Calculated properties

Compound  Space group  System  Functional  Remark  Result
amorphous Ta2O5  -  Au atom occupying a Ta site, mean over sites  HSE06  this method failed its lab check; a learned potential made the glass; only 3 of 6 sites gave a value  effective correlation energy U (charge -2) 1.60 eV
Hf4CoNi3  Pmm2, #25  -  r²SCAN  -  resistivity times mean free path along worst axis 18.4 ×10⁻¹⁶ Ω m²
Tm3Cu4Si4  Immm, #71  -  r²SCAN  -  interband ε2 (0.5 eV) 39; interband ε2 (0.75 eV) 19; interband ε2 (1 eV) 16; interband ε2 (1.25 eV) 15; interband ε2 (1.5 eV) 15; interband ε2 (2 eV) 20
La3Au2  I4/mmm, #139  -  r²SCAN  -  electrons per atom (filled shells, La 5d) 2.2; band centre from the Fermi level (filled shells, La 5d) -1.79 eV; electrons per atom (filled shells, La 4f) 0.2; band centre from the Fermi level (filled shells, La 4f) -1.66 eV; electrons per atom (filled shells, Au 5d) 9.5; band centre from the Fermi level (filled shells, Au 5d) -4.84 eV